DFT results

When tetragonal potassium thallium copper fluoride KTl2Cu2F7 [#139] is calculated with DFT-r2SCAN, the unit-cell volume (24 atoms) is 363.1 Å³.